First-principles data

MoW₂ZrSe₇S [Pm, no. 6] was studied in r2SCAN+D3(BJ), where its unit cell volume (Z = 1) equals 254.5 Å³.